Computed values

Task: estimate the r2SCAN result for intermetallic Mg<sub>3</sub>NbCo<sub>8</sub> (P3m1).
Answer: niobium site moment -0.43 μB